With r2SCAN+rVV10, we obtain for Au3 Rb3 Sb2 (R-3m, No. 166) a net moment per formula unit of 0.00 μB.
Calculations on CsKCoF5 (Cmcm) with r²SCAN yield a net moment per formula unit of 0.00 μB.
Calculations on N1 Na3 Xe1 (Pm-3m, No. 221) with r2SCAN+rVV10 yield a net moment per formula unit of 0.00 μB.
Calculations on Co(BF4)F (C2/c) with r2SCAN+U yield a net moment per formula unit of 0.00 μB.